Calculations on a N-for-S substitution (N_S) in alpha-Tb2S3 (4c site (0.12, 0.25, 0.94)) with HSE06 (remark: 4f levels left out) yield a (+/-) transition level above the valence band of 0.95 eV and a (+/-) transition level below the conduction band of 0.38 eV.